Q: What does r2SCAN+SOC give for hexagonal Zr-Pd-Ga compound ZrPdGa [P-6m2, no. 187]?
A: The cell volume (Z = 1) is 51.73 Å³ and the volume per atom is 17.24 Å³.